Simulation summary

With a learned potential, harmonic, on a structure that the potential relaxed and DFT didn't, we obtain for Ni11BeGe4 (I41/amd) (element: Be) a frequency of the softest zone-centre optic mode with a machine-learning interatomic potential (negative when imaginary) of 88 1/cm, a highest Γ-point phonon frequency without LO-TO splitting (machine-learning potential) of 385 1/cm, a lowest vibrational wavenumber among modes that double the unit cell (machine-learned force field, negative when imaginary) of 71 1/cm, a largest imaginary phonon frequency from a machine-learning potential (given as negative, 0 if none) of 0 1/cm, a MLIP maximum phonon frequency of 385 1/cm and a first moment of the normalised phonon DOS from a machine-learned potential of 205 1/cm.

Calculations on Ti5GaSb3 (P63/mcm) with a learned potential, harmonic, on a structure that the potential relaxed and DFT didn't yield a frequency of the softest zone-centre optic mode with a machine-learning interatomic potential (negative when imaginary) of 86 1/cm, a highest Γ-point phonon frequency without LO-TO splitting (machine-learning potential) of 312 1/cm, a lowest vibrational wavenumber among modes that double the unit cell (machine-learned force field, negative when imaginary) of 66 1/cm, a largest imaginary phonon frequency from a machine-learning potential (given as negative, 0 if none) of 0 1/cm, a MLIP maximum phonon frequency of 312 1/cm and a first moment of the normalised phonon DOS from a machine-learned potential of 189 1/cm.